DFT results

ErEuLiS₃ [C2/m] was studied in r²SCAN, where its net moment μ_net not counting the erbium 4f electrons equals 0.00 μB per formula unit.